According to r2SCAN meta-GGA, SrMn2Al9 (P6/mmm) has a G of 51.0 GPa, a modulus of elasticity of 124 GPa, a Poisson ratio (ν) of 0.22, a density of 3.33 g/cm³, an incompressibility K of 72.0 GPa and a universal anisotropy index A^U of 0.18.

According to r2SCAN meta-GGA, HfNiIr2 (P4/mmm) has a G of 139 GPa, a modulus of elasticity of 355 GPa, a Poisson ratio (ν) of 0.27, a density of 17.8 g/cm³, an incompressibility K of 262 GPa and a universal anisotropy index A^U of 0.42.

At the r²SCAN+rVV10 level, Bi2Ge3Se6 (R3m) shows a G of 18.6 GPa, a modulus of elasticity of 46.9 GPa, a Poisson ratio (ν) of 0.26, a density of 6.52 g/cm³, an incompressibility K of 30.2 GPa and a universal anisotropy index A^U of 1.9.

According to r2SCAN meta-GGA, Sr11Mg2Si10 (C2/m) has a G of 33.8 GPa, a modulus of elasticity of 80.7 GPa, a Poisson ratio (ν) of 0.19, a density of 3.33 g/cm³, an incompressibility K of 43.6 GPa and a universal anisotropy index A^U of 0.11.

According to r2SCAN meta-GGA, Mn6CoRu (Cmmm) has a G of 75.9 GPa, a modulus of elasticity of 187 GPa, a Poisson ratio (ν) of 0.23, a density of 7.55 g/cm³, an incompressibility K of 117 GPa and a universal anisotropy index A^U of 1.8.

According to r2SCAN meta-GGA, Cu7Al3 (C2/m) has a G of 47.3 GPa, a modulus of elasticity of 128 GPa, a Poisson ratio (ν) of 0.36, a density of 7.13 g/cm³, an incompressibility K of 148 GPa and a universal anisotropy index A^U of 9.3.

According to r2SCAN meta-GGA, Ag4Bi3InS8 (R-3m) has a G of 14.5 GPa, a modulus of elasticity of 40.6 GPa, a Poisson ratio (ν) of 0.40, a density of 6.84 g/cm³, an incompressibility K of 67.4 GPa and a universal anisotropy index A^U of 3.1.

According to r2SCAN meta-GGA, La3Ni3Si (C2/m) has a G of 10 GPa and a modulus of elasticity of 30 GPa.

According to r2SCAN meta-GGA, BeSnN2 (I-42d) has a G of 101 GPa, a modulus of elasticity of 252 GPa, a Poisson ratio (ν) of 0.25, a density of 5.87 g/cm³, an incompressibility K of 169 GPa and a universal anisotropy index A^U of 0.72.

According to r2SCAN meta-GGA, Sc2Hf2Ag (I4/mmm) has a G of 45.4 GPa, a modulus of elasticity of 115 GPa, a Poisson ratio (ν) of 0.27, a density of 8.43 g/cm³, an incompressibility K of 82.5 GPa and a universal anisotropy index A^U of 0.57.

According to r2SCAN meta-GGA, PdAu2Sn4 (C2/m) has a G of 27.8 GPa, a modulus of elasticity of 74.7 GPa, a Poisson ratio (ν) of 0.35, a density of 10 g/cm³, an incompressibility K of 80.3 GPa and a universal anisotropy index A^U of 2.0.

According to r2SCAN meta-GGA, Cu6IrO8Br (Fm-3m) has a G of 64.9 GPa, a modulus of elasticity of 173 GPa, a Poisson ratio (ν) of 0.34, a density of 6.96 g/cm³, an incompressibility K of 175 GPa and a universal anisotropy index A^U of 0.08.

At the r2SCAN meta-GGA level, trimanganese silicide (Fm-3m) shows a G of 83 GPa and a modulus of elasticity of 217 GPa.

At the r2SCAN meta-GGA level, Sc3MgIn4 (I4/mmm) shows a G of 43 GPa and a modulus of elasticity of 107 GPa.

According to r2SCAN meta-GGA, ordered Ta2Ge0.5Si0.5 (P4/mcc) has a G of 112 GPa, a modulus of elasticity of 288 GPa, a Poisson ratio (ν) of 0.28, a density of 13.9 g/cm³, an incompressibility K of 221 GPa and a universal anisotropy index A^U of 0.22.

According to r2SCAN meta-GGA, Sc3Ir2PdAl3 (P-62m) has a G of 26.3 GPa, a modulus of elasticity of 74.1 GPa, a Poisson ratio (ν) of 0.41, a density of 7.59 g/cm³, an incompressibility K of 137 GPa and a universal anisotropy index A^U of 3.2.

At the r2SCAN meta-GGA level, IrSiS (P2_1) shows a G of 111 GPa, a modulus of elasticity of 275 GPa, a Poisson ratio (ν) of 0.24, a density of 8.84 g/cm³, an incompressibility K of 177 GPa and a universal anisotropy index A^U of 0.34.

At the r2SCAN meta-GGA level, Y2MgAg3 (P-3m1) shows a G of 21.2 GPa, a modulus of elasticity of 57.9 GPa, a Poisson ratio (ν) of 0.36, a density of 6.58 g/cm³, an incompressibility K of 70.0 GPa and a universal anisotropy index A^U of 0.15.

According to r²SCAN+rVV10, Ba2Ag2Se3 (C2/m) has a G of 20.6 GPa, a modulus of elasticity of 53.9 GPa, a Poisson ratio (ν) of 0.31, a density of 6.15 g/cm³, an incompressibility K of 46.5 GPa and a universal anisotropy index A^U of 0.37.

According to r2SCAN meta-GGA, LiZn13 (Fm-3c) has a G of 52.7 GPa, a modulus of elasticity of 130 GPa, a Poisson ratio (ν) of 0.23, a density of 6.54 g/cm³, an incompressibility K of 80.6 GPa and a universal anisotropy index A^U of 0.28.

At the r2SCAN meta-GGA level, YNbB4 (P6/mmm) shows a G of 203 GPa and a modulus of elasticity of 467 GPa.

According to r²SCAN+rVV10, ordered HgTe0.5Se0.5 (R3m) has a G of 12.1 GPa, a modulus of elasticity of 33.5 GPa, a Poisson ratio (ν) of 0.38, a density of 7.92 g/cm³, an incompressibility K of 47.1 GPa and a universal anisotropy index A^U of 1.9.

At the r²SCAN+rVV10 level, C22H30O4S2Si2 (P-1) shows a G of 5.2 GPa, a modulus of elasticity of 13.6 GPa, a Poisson ratio (ν) of 0.31, a density of 1.35 g/cm³, an incompressibility K of 9.7 GPa and a universal anisotropy index A^U of 2.6.

At the r2SCAN meta-GGA level, Mg3Al (Pm-3m) shows a G of 28 GPa and a modulus of elasticity of 71 GPa.